First-principles data

Sc6CN2 (C2/m), neutral N vacancy, N-rich; r²SCAN; unrelaxed defect formation energy: 5.16 eV